DFT results

SrCaCuGe2Si (Fmmm); r2SCAN; reflectivity for light of wavelength 450 nm 47 %; reflectivity for light of wavelength 550 nm 44 %; reflectivity for light of wavelength 633 nm 42 %; reflectivity for light of wavelength 650 nm 41 %
ScNi2Ga (P63/mmc); r2SCAN; reflectivity for light of wavelength 450 nm 45 %; reflectivity for light of wavelength 550 nm 46 %; reflectivity for light of wavelength 633 nm 57 %; reflectivity for light of wavelength 650 nm 59 %
Ba4SnTeI2 (P2/m); r²SCAN+rVV10; reflectivity for light of wavelength 450 nm 21 %; reflectivity for light of wavelength 550 nm 22 %; reflectivity for light of wavelength 633 nm 23 %; reflectivity for light of wavelength 650 nm 22 %